Er incorporated on the Ti sublattice (ErTi) in β-AuTi3 (on 1 of 24 sublattice sites) was studied in SCAN+rVV10, where its spin polarisation near the Fermi level equals -1.86 %, its net magnetic moment of the simulation cell (spin only) equals 3.163 μB and its maximum local spin moment equals 3.065 μB.